Simulation summary

Ba4Pt5Si3 (R3, No. 146) | DFT (PBE) | net magnetic moment 0.00 μB/formula unit
Ba2HfSe4 (I4/mmm, No. 139) | r²SCAN+rVV10 | net magnetic moment 0.00 μB/formula unit
MnRh2S4 (Fd-3m) | r2SCAN meta-GGA | net magnetic moment 0.00 μB/formula unit
CoPt5 (P4/mmm, No. 123) | r2SCAN meta-GGA | net magnetic moment 3.72 μB/formula unit
RbAuI3 (C2/m, No. 12) | HSEsol | net magnetic moment 0.00 μB/formula unit
NaSrFeF6 (P2_12_12_1, No. 19) | r²SCAN+U (remark: the magnetic order is undecided) | net magnetic moment 5.00 μB/formula unit
Al2V4O9 (P-3c1, No. 165) | HSE06 hybrid DFT (remark: the magnetic order is undecided) | net magnetic moment 0.00 μB/formula unit
Lu7Y8InO16(O2)8 (Cm, No. 8) | r2SCAN meta-GGA | net magnetic moment 0.00 μB/formula unit
Fe8MnNi (P3m1, No. 156) | r2SCAN meta-GGA (remark: another spin order may be lower) | net magnetic moment 26.97 μB/formula unit
AlRhO3 (R3c, No. 161) | HSE06 hybrid DFT | net magnetic moment 0.00 μB/formula unit
LaErAl4 (F-43m, No. 216) | r2SCAN meta-GGA (remark: 4f moments left out) | net magnetic moment 0.00 μB/formula unit
Sc8C2N3 (C2/m, No. 12) | DFT (PBEsol) | net magnetic moment 0.00 μB/formula unit
Gd2AgGe3 (Fmmm, No. 69) | PBE+U | net magnetic moment 0.00 μB/formula unit
Na2CdSnS4 (Pmn2_1, No. 31) | r²SCAN+rVV10 | net magnetic moment 0.00 μB/formula unit
Tl2MnTe2 (Ibam, No. 72) | r²SCAN+rVV10 | net magnetic moment 0.00 μB/formula unit
Mn3Si (I4/mmm, No. 139) | r2SCAN meta-GGA | net magnetic moment 1.09 μB/formula unit